We ran r2SCAN meta-GGA on CaPuIrO6 (P-31c) and found that its energy above hull is 85 meV/atom, its cohesive energy is 5.51 eV/atom, its density is 7.66 g/cm³ and its formation energy with spin-orbit coupling is -2.281 eV/atom.